{"formula": "CaY2O4", "sg": "Cmcm", "case": "Li on Ca's site, in the growth that favours it most", "xc": "r²SCAN with HSE06 band edges", "charge-state +1 formation energy (EF at the VB maximum) [eV]": 1.34, "charge-state 0 formation energy (EF at the VB maximum) [eV]": 1.91, "charge-state -1 formation energy (EF at the VB maximum) [eV]": 2.77}